Computed values

Formula  Symmetry  Case  Functional  Remark  Result
ZrNi$_6$Sn  #123  -  DFT (r2SCAN)  -  Zr 4d orbital occupancy per atom 3.3; zirconium 4d band centre (filled states only, Fermi level at zero) -3.10 eV; Ni 3d orbital occupancy per atom 8.9; nickel 3d band centre (filled states only, Fermi level at zero) -1.92 eV; Sn 5s orbital occupancy per atom 1.5; tin 5s band centre (filled states only, Fermi level at zero) -8.70 eV
SrAg$_2$P$_4$O$_{12}$  #125  Ag 3d photoelectron line, reference: silver, in space group 225  DFT (r2SCAN)  -  E$_B$ referred to the valence-band maximum (VBM) 367.10 eV; core-level ΔE$_b$ -1.20 eV; initial-state term of the binding energy shift ΔE$_B$ -3.54 eV; screening correction to the initial-state core-level shift 2.34 eV
Ag2CdSnSeS3  Cm  -  r²SCAN+rVV10 and r²SCAN  signs depend on the cell's orientation  piezoelectric charge constant (d$_{31}$) 6.6 pC/N; piezoelectric charge constant (d$_{32}$) -7.1 pC/N; piezoelectric charge constant (d$_{33}$) -0.3 pC/N; piezoelectric charge constant (d$_{35}$) 1.5 pC/N
KScO$_2$  #166  -  DFT (r2SCAN)  -  net magnetization 0.0 μB/atom
Cd4S2SeTe  I-42m  -  PET-MAD-S 1.6+D3(BJ) (machine-learned potential)  -  G$_{Hill}$ 14.50 GPa; Young's modulus (Voigt–Reuss–Hill average) 39.82 GPa; maximum zone-centre phonon frequency ω$_{max}$ of the modelled cell 276.4 cm-1; energy relative to the ordered P$\bar{4}$m2 structure -2.008 meV atom⁻¹; ν$_{VRH}$ 0.373; polycrystalline P-wave velocity 3.657 km/s
ScAlF$_6$  #148  -  DFT (r2SCAN)  -  static dielectric constant ε$_0$ 6
BaCeAs$_2$  #227  -  r²SCAN+rVV10  -  mean atomic volume 31 A^3/atom
BaIn$_2$O$_4$  #11  at 600 K  DFT (r2SCAN)  -  frequency at 50% cumulative lattice thermal conductivity 56 cm-1; frequency at 90% cumulative lattice thermal conductivity 197 cm-1